Calculated properties

Within HSE06 hybrid DFT, Ru3Ag2Cu2 (space group P-1, triclinic) is found to have a volume of the unit cell (7 atoms) of 100.0 Å³. Mg13Mn14O42 (space group R-3, rhombohedral) was studied in r2SCAN+U, where its volume of the unit cell (hexagonal axes, Z = 3) equals 2037 Å³. CsInNb2O7 (space group P4/mmm, tetragonal) was studied in MACE-MPA-0 (machine-learned potential), where its volume of the unit cell (11 atoms) equals 180.1 Å³. CaTiGeO5 (space group C2/c, monoclinic) was studied in MACE-MPA-0 (machine-learned potential), where its volume of the unit cell equals 400.5 Å³, its number of atoms in the cell equals 32 and its volume per atom equals 12.52 Å³. Within r2SCAN+D3(BJ)-ATM, cinnabar-type HgSe (space group P3_221, trigonal) is found to have a volume of the unit cell of 160.5 Å³, a number of formula units Z of 3 and a volume per atom of 26.75 Å³. Within r2SCAN+rVV10, CsInSBr2 (space group P2_1/c, monoclinic) is found to have a volume of the unit cell (Z = 4) of 721.4 Å³. Within GGA-PBEsol, ZnGa2Se4 (space group P-42m, tetragonal) is found to have a volume of the unit cell of 163.7 Å³ and a number of atoms in the cell of 7. CrRhAs (space group P-62m, hexagonal) was studied in r2SCAN meta-GGA, where its volume of the unit cell (9 atoms) equals 134.5 Å³. Within r2SCAN meta-GGA, Zr4Mn (space group I4/m) is found to have a volume of the unit cell (10 atoms) of 204.7 Å³ and a volume per atom of 20.47 Å³. Within r2SCAN meta-GGA, AuCu3-type UIr3 is found to have a volume of the unit cell of 65.40 Å³ and a number of formula units Z of 1. Zn2Be3GeSi4N10 (space group Pmc2_1, orthorhombic) was studied in HSE06 hybrid DFT, where its volume of the unit cell (40 atoms) equals 369.6 Å³. SrMnAl4 (space group Pmma, orthorhombic) was studied in r2SCAN meta-GGA, where its volume of the unit cell equals 237.2 Å³, its number of formula units Z equals 2 and its volume per atom equals 19.77 Å³. TiRuSb (space group Pnma, orthorhombic) was studied in r2SCAN meta-GGA, where its volume of the unit cell (12 atoms) equals 212.8 Å³. HfSnO4 (space group Cmmm, orthorhombic) was studied in r2SCAN meta-GGA, where its volume of the unit cell equals 148.2 Å³ and its number of atoms in the cell equals 12. Ba4Sn3O10 (space group I4/mmm, tetragonal) was studied in GGA-PBEsol, where its volume of the unit cell (Z = 2) equals 507.4 Å³. KNb4Si8N16 (space group P-6m2) was studied in r2SCAN meta-GGA, where its volume of the unit cell equals 364.8 Å³ and its number of atoms in the cell equals 29.